First-principles data

r²SCAN shifted to the HSE06 gap predicts that La6MoO12 [R-3] has an ordinary index no at 589 nm (E ⊥ c) of 2.20 and a RI at 589 nm (along c) of 2.14.
r²SCAN+rVV10 shifted to the HSE06 gap gives C14H11BrO2S [P21] a calculated excess of the optical onset over the energy gap of 0.00 eV, a threshold energy for direct absorption of 10 per micrometer of 2.85 eV, a direct optical absorption coefficient α at λ = 589 nm of 0.00 per μm and a η_max of an ideal 0.5 μm thick solar cell (direct transitions only) of 6.4 %.
r2SCAN meta-GGA gives ClPtSe [P4₂/mmc, no. 131] an optical reflectivity R at 450 nm of 46 %, an optical reflectivity R at 550 nm of 51 %, an optical reflectivity R at 633 nm of 50 % and an optical reflectivity R at 650 nm of 50 %.
EV93 gives CN [Pnnm, no. 58] (+2.4% biaxial strain parallel to (010)) (remark: doubtful: the cell may not be fully relaxed) a calculated minimum direct band gap of 3.977 eV.
r²SCAN+rVV10 gives In₂Mg₃Se₆ [R3, no. 146] (at a temperature of 300 K) an ω at 50% κph accumulation of 28 cm⁻¹ and an ω at 90% κph accumulation of 73 cm⁻¹.
r²SCAN+rVV10 shifted to the HSE06 gap predicts that C₁₇H₁₆N₂O₃ [P1̄, no. 2] has a calculated excess of the optical onset over the energy gap of 0.09 eV, a threshold energy for direct absorption of 10 per micrometer of 4.03 eV, a direct optical absorption coefficient α at λ = 589 nm of 1.5 per μm and a η_max of an ideal 0.5 μm thick solar cell (direct transitions only) of 9.7 %.
r²SCAN+U predicts that a random substitutional alloy of Ta₂V₀.₉₁₇Mg₀.₀₈₃O₆ [P4₂/mnm, no. 136] has a cell volume per atom of 11.6 Å³/atom.
MS-PBEl predicts that S₄Se₂Zr₃ [P3m1, no. 156] (remark: doubtful: it includes the strain energy of another functional's geometry) has a heat of formation of -1.50 eV/atom.
DFT (PBEsol) predicts that PbSr4O5 [C2/m] (on the lattice of BaSr4O5) (remark: doubtful) has a conduction-band effective mass of 0.92 m_e.
r2SCAN meta-GGA predicts that AgF₁₁NaZr₂ [P1̄, no. 2] has an elastic stiffness C24 of 6.6 GPa, an elastic stiffness C25 of 0.2 GPa, an elastic stiffness C26 of 4.6 GPa, an elastic stiffness C34 of 29.1 GPa, an elastic stiffness C35 of -33.3 GPa and an elastic stiffness C36 of -6.0 GPa.
PET-OMat-S+D3(BJ) (machine-learned potential) predicts that AcH₆Rh [R3̄m, no. 166] (-2% biaxial strain parallel to (0001)) has a cell volume per atom of 9.1 Å³/atom.
r2SCAN meta-GGA gives Ag₂CrF₈ [P1̄, no. 2] an elastic stiffness C44 of 10.6 GPa, an elastic stiffness C55 of 12.6 GPa, an elastic stiffness C66 of 5.6 GPa, an elastic stiffness C14 of -3.4 GPa, an elastic stiffness C15 of 1.1 GPa and an elastic stiffness C16 of -0.3 GPa.
r2SCAN meta-GGA predicts that CuLi₄Si₂Zn [P4̄m2, no. 115] has a ρ_calc of 3.45 g/cm^3, a formation energy with respect to competing phases of 0 meV/atom, a cohesive energy of 2.93 eV/atom and a density of states at the Fermi level of 0.19 per eV per atom.
r2SCAN meta-GGA gives CuLa₃Mg₃Pt₂ [P6̄2m, no. 189] an electron-phonon coupling strength of 0.48, a Σλ_ν/λ for the three lowest phonon branches (ν = 1–3) of 18 %, a superconducting transition temperature of 0.59 K, an anisotropic superconducting transition temperature of 0.61 K, a McMillan superconducting critical temperature of 0.67 K and a superconducting transition temperature from the Allen–Dynes formula of 0.69 K.
r²SCAN + spin-orbit coupling predicts that orthorhombic cobalt diselenide [Pnnm, no. 58] has a spin-only saturation magnetization μ₀M_s of 0.22 T.
GFN1-xTB (tight binding) gives AlAs₄Ga₅P₂ [R3, no. 146] a VRH shear modulus G of 31.32 GPa, a Young's modulus (Voigt–Reuss–Hill average) of 79.23 GPa, an elastic stiffness coefficient c11 of 103.4 GPa, an elastic stiffness coefficient c12 of 37.84 GPa, an elastic stiffness coefficient c13 of 24.52 GPa and an elastic stiffness coefficient c33 of 124.7 GPa.
r2SCAN meta-GGA gives spinel tritin tetranitride a cell volume per atom of 13.2 Å³/atom.
HSE06 + spin-orbit coupling predicts that hole transport in In₂SeTe₂ [Cc, no. 9] has a maximum PF/τ at 300 K of 5.8 ×10¹⁰ W/(m K² s), a maximum PF/τ at 600 K of 17 ×10¹⁰ W/(m K² s) and a maximum PF/τ at 900 K of 28 ×10¹⁰ W/(m K² s).
r2SCAN meta-GGA predicts that PtRu₂Y₄ [R3̄m, no. 166] has an electron occupation of the 4d subshell per yttrium atom of 2.0, a barycentre of the filled part of the Y 4d band referenced to the Fermi energy of -1.84 eV, an electron occupation of the 4d subshell per ruthenium atom of 7.6, a barycentre of the filled part of the Ru 4d band referenced to the Fermi energy of -1.44 eV, an electron occupation of the 5d subshell per platinum atom of 9.0 and a barycentre of the filled part of the Pt 5d band referenced to the Fermi energy of -3.51 eV.
r2SCAN meta-GGA gives ordered Sc₀.₇₅In₀.₂₅N [I4/mmm, no. 139] (at p = 4.5 GPa) a cell parameter a of 4.516 Å, a cell length c of 9.059 Å, a ρ_calc of 5.497 g/cm^3, a mean nearest-neighbour distance of 2.232 Å, a minimum distance from N to its nearest neighbors of 2.188 Å and a maximum first-shell bond length around nitrogen of 2.341 Å.
r2SCAN meta-GGA gives FLiMnMoO₄ [Cc, no. 9] a largest site-resolved magnetic moment of 4.10 μB, a saturation magnetisation μ_0M_s of 0.00 T and an energy of the lowest non-ferromagnetic order relative to the ferromagnetic state of -19 meV per magnetic atom.
PBE0 predicts that indium orthovanadate-V has a calculated minimum direct band gap of 3.770 eV.
DD-r²SCANH predicts that bismuth thiobromide (BiSBr) [P1̄, no. 2] has a calculated E_gap of 2.49 eV. Experiment gives BiSBr (Pnma) an optical gap of 1.96 eV (optical absorption).
r2SCAN meta-GGA predicts that CuNi₃Ti₄ [P2, no. 3] has a ħω_p of 2.44 eV, a vF,rms of 1.92 ×10⁵ m/s, a λ × ρ0 of 17.7 ×10⁻¹⁶ Ω m², a minimum plasma frequency of 2.14 eV, a maximum plasma energy ħω_p of 2.74 eV and a product of resistivity and electron mean free path along the most favourable axis of 14.3 ×10⁻¹⁶ Ω m².